Computed values

When CrN₄Nb₂Ta [R3m] is calculated with PET-OMat-S (machine-learned potential), the unit cell volume (hexagonal axes, 24 atoms) is 250.6 Å³. When Ge₂NiPt₃Si₂ [Pm] is calculated with SevenNet-0 (machine-learned potential), the unit cell volume (Z = 1) is 123.0 Å³. We ran GGA-PBE on CsLaO₆Zr₂ [Amm2] and found that its unit cell volume (Z = 2) is 299.5 Å³ and its volume per atom is 14.97 Å³. We ran r²SCAN on AtMg₂P [I4̄2d] and found that its unit cell volume is 503.8 Å³ and its number of atoms in the cell is 16. We ran GGA-PBE on NiCu2Al3 [Fmm2] and found that its unit cell volume (24 atoms) is 358.5 Å³. When Sn2HfTiO6 [I4mm] is calculated with SevenNet-0 (machine-learned potential), the unit cell volume is 282.0 Å³ and the number of atoms in the cell is 20. We ran PET-MAD-S 1.6+D3(BJ) (machine-learned potential) on CLaLi₃Se [P3m1] and found that its unit cell volume (Z = 1) is 92.32 Å³ and its volume per atom is 15.39 Å³. We ran PET-OMat-S (machine-learned potential) on Ag₃Al₅ [P4mm] and found that its unit cell volume is 134.3 Å³ and its number of atoms in the cell is 8. When PdTa₂ [I4/mmm] is calculated with r²SCAN, the unit cell volume (6 atoms) is 100.6 Å³. We ran GGA-PBEsol on Al₂NbNi [P4/mmm] and found that its unit cell volume is 56.86 Å³ and its number of formula units Z is 1. We ran r²SCAN on Zr3Mn3C [Fd-3m] and found that its unit cell volume is 1865 Å³, its number of atoms in the cell is 112 and its volume per atom is 16.65 Å³. When Ba₂O₆PoTh [R3̄] is calculated with r²SCAN, the unit cell volume (hexagonal axes) is 530.1 Å³ and the number of formula units Z is 3. We ran r²SCAN on Ca₄Ni₄Sn₃ [Cmcm] and found that its unit cell volume is 968.0 Å³ and its number of formula units Z is 4. When Au₂CaSb₂Sr [Cm] is calculated with r²SCAN, the unit cell volume is 330.3 Å³ and the number of formula units Z is 2. When AlGaSTe [P3m1] is calculated with MACE-MPA-0+D3(BJ) (machine-learned potential), the unit cell volume is 104.2 Å³ and the number of formula units Z is 1. We ran revPBE on zinc silicon diphosphide [Fdd2] and found that its unit cell volume (32 atoms) is 640.1 Å³. When Ag₂S₃SnTeZn [Cm] is calculated with r2SCAN+rVV10, the unit cell volume is 390.9 Å³ and the number of atoms in the cell is 16. When AlNOZn [Pmc2₁] is calculated with r²SCAN, the unit cell volume is 88.20 Å³ and the number of formula units Z is 2. When Se₂SnSr [R3̄m] is calculated with GGA-PBE, the unit cell volume (hexagonal axes) is 360.1 Å³ and the number of atoms in the cell is 12. We ran HISS on InMgPt [F4̄3m] and found that its unit cell volume (12 atoms) is 252.6 Å³. When aluminium antimonide is calculated with GGA-PBE, the unit cell volume (8 atoms) is 242.1 Å³. When AlCuSTe [C2] is calculated with HSE, the unit cell volume is 366.5 Å³ and the number of atoms in the cell is 16. When As₂Pd₃Ru [Ibam] is calculated with r²SCAN, the unit cell volume (24 atoms) is 381.4 Å³. When K2PbBrF6 [Fm-3m] is calculated with PET-MAD-S 1.6 (machine-learned potential), the unit cell volume (40 atoms) is 907.1 Å³.